Simulation summary

[r2SCAN] orthorhombic Hf2ZrN4 (space group #63): theoretical E_P at the smallest direct gap = 0.01 eV